Computed values

SrPd2F11 in I4/mcm by r²SCAN -> shear modulus G 22.0 GPa, Young's modulus 57.4 GPa, Poisson ratio (ν) 0.31, mass density 3.99 g/cm^3, bulk modulus (K) 47.9 GPa, elastic anisotropy (universal index) 0.24
orthorhombic Ni-Rh-Zn compound NiRh$_5$Zn$_6$ in Immm by r²SCAN -> real dielectric function ε$_1$(633 nm) -0.72, Im(ε) at 633 nm 17